DFT results

Pt2NbW in Cmmm, No. 65, constrained to the WMoPt2 lattice by DFT-r2SCAN => bulk modulus B0 324 GPa
single-layer BiOBr on an Au(100) electrode by r2SCAN+rVV10 with HSE06 band edges (remark: this method failed a lab check: a barrier's change between two contacts, against spectra) => hole Schottky barrier 3.31 eV
F-43m ZnS(110) on Pnma La2TiO5(001) by r2SCAN+rVV10 => work of separation 1.19 J/m², minimum distance across the interface d_min 1.92 angstrom, interface dipole potential step ΔV 1.92 eV
BiPdBaO6 in P312, No. 149 by DFT-HSE06 (remark: doubtful: the run may have ended in a false, metastable or unconverged electronic or spin state) => lowest zone-centre optic mode frequency (negative when imaginary) -678.8 cm^-1